Computed values

Y2Pd2Ge (Immm); PBEsol+DMFT; Sommerfeld coefficient: 5.215 mJ/(mol K²)
Ce4TiO4S4 (C2/m); r²SCAN; energy above the convex hull: 32 meV atom⁻¹; cohesive energy Ec: 6.35 eV atom⁻¹; density of states at the Fermi energy: 0.63 per eV per atom; γ_band: 19.4 mJ/(mol K²); crystal density: 5.17 g/cm^3